First-principles data

When InSn4AuSb4 in No. 3 is calculated with DFT (PBEsol), the unit cell volume (10 atoms) is 264.4 Å³ and the volume per atom is 26.44 Å³.